DFT results

crystal & symmetry & theory & remark & net magnetic moment [μB/formula unit] \\
\hline
Sr2CoTeO6 & I4/m & DFT (PBE) & another spin order may be lower & 3.05 \\